Calculated properties

When Ti3CN2 in Immm is calculated with r2SCAN, the unit-cell volume is 116.2 Å³ and the number of formula units Z is 2.

We ran HSE06 on monoclinic IrVO4 in P21/c and found that its unit-cell volume (12 atoms) is 121.7 Å³.

When hexagonal CsCuSe in P63/mmc is calculated with optB86b-vdW, the unit-cell volume is 168.5 Å³, the number of atoms in the cell is 6 and the volume per atom is 28.08 Å³.

When monoclinic Fr2Li3I2Br3 in C2/m is calculated with PBEsol, the unit-cell volume (20 atoms) is 676.0 Å³.

When CdCN2 in R-3m is calculated with r²SCAN+D3(BJ), the unit-cell volume (hexagonal axes) is 157.9 Å³ and the number of formula units Z is 3.

When CdZnSSe in P3m1 is calculated with PBEsol, the unit-cell volume is 93.48 Å³ and the number of formula units Z is 1.

We ran PBE on hexagonal Sc2Cr3Co9As7 in P-6 and found that its unit-cell volume is 283.9 Å³, its number of formula units Z is 1 and its volume per atom is 13.52 Å³.

We ran r2SCAN on orthorhombic NaScTe2 in Pnma and found that its unit-cell volume is 455.5 Å³ and its number of atoms in the cell is 16.

When monoclinic ordered ZnS0.75Se0.25 in Cm is calculated with LDA, the unit-cell volume is 317.1 Å³ and the number of atoms in the cell is 16.

When monoclinic UReO6 in P21/m is calculated with r²SCAN+rVV10, the unit-cell volume is 241.3 Å³ and the number of atoms in the cell is 16.

We ran optB86b-vdW on SnNbS2 in P63/mmc and found that its unit-cell volume (8 atoms) is 167.2 Å³.

We ran PBE on cubic Y3GaN4 in P-43m and found that its unit-cell volume is 133.0 Å³ and its number of formula units Z is 1.

When tetragonal BaO2 in I4/mmm is calculated with LDA, the unit-cell volume (Z = 2) is 94.25 Å³ and the volume per atom is 15.71 Å³.

When tetragonal Cu2GaAlTe4 in I-4 is calculated with PBEsol, the unit-cell volume is 429.4 Å³, the number of formula units Z is 2 and the volume per atom is 26.84 Å³.

When Pt2PTe3 in P-3m1 is calculated with r²SCAN+D3(BJ)-ATM, the unit-cell volume is 276.7 Å³ and the number of atoms in the cell is 12.

When Pd8Au in I4/mmm is calculated with PBEsol, the unit-cell volume (Z = 2) is 266.7 Å³.